DFT results

Ag3ThI8 in R-3m by r2SCAN+rVV10 → density of states at the Fermi level with spin-orbit coupling 0.92 per eV per atom